First-principles data

At the r2SCAN+rVV10 level, orthorhombic PuCuBaSe₃ [Cmcm] shows a net magnetisation per formula unit of 0.00 μ_B.